| compound | space group | case | theory | remark | result |
|---|---|---|---|---|---|
| B7N2P2As3 | Cm, no. 8 | - | HSE06 | - | calculated electronic band gap 1.37 eV |
| V3Mo2Ru | Cmmm | - | r2SCAN | - | 300 K resistivity of 8-nm-wide square nanowires from r2SCAN, corrected for spin-orbit interaction where applicable 20.1 μΩ-cm; electron mean free time in the Drude model at 300 K 14.8 fs; ρph(77 K) from Ziman's formula (r2SCAN, with any SOC correction) 0.93 μΩ-cm; unscreened plasma frequency ωp from the r²SCAN functional 5.77 eV; phonon-limited TCR at 300 K (r2SCAN, including any SOC correction) 0.393 % per K; ρ_max/ρ_min over directions (r2SCAN, SOC-corrected where applicable) 1.01 |
| Cu2Mn(PO4)2 | P1, no. 1 | - | r²SCAN+U | - | mh* (5° from a) 5.8 m_0; hole effective mass mh* at 16° from [010] 33 m_0 |
| WSi2C3 | Imm2, no. 44 | +1.5% uniaxial strain parallel to [001] | PBEsol | - | average volume per atom 11.2 Å3/atom |
| trichromium silicide | Fm-3m, no. 225 | at the lattice parameters of Co3Si | PBEsol | without LO-TO splitting | maximum zone-center phonon frequency (no LO-TO splitting) 440 cm-1 |
| Ho5YN6 | C2/m, no. 12 | - | r²SCAN shifted to the HSE06 gap | - | refractive index in the long-wavelength limit 3.00; ion-clamped dielectric constant 8.99; real part of the complex refractive index at 589 nm 2.98; birefringence in the long-wavelength limit 0.000; birefringence at a wavelength of 589 nm 0.002; E_onset (direct absorption, α = 1/μm) 1.39 eV |
| VBrCl2 | P-1, no. 2 | - | r²SCAN+U+rVV10 | - | nearest-neighbour V–Cl distance 2.35 angstrom; nearest-neighbour V–Br distance 2.50 angstrom |
| c-boron nitride | - | boron–nitrogen divacancy | HSE06 | v_B(-3) may not be converged; v_N can rearrange into a lower defect | pair binding energy (> 0 is attractive) for V_{B} (q = -3) + V_{N} (q = +1) -> (V_{B}-V_{N}) (q = -2) 4.07 eV |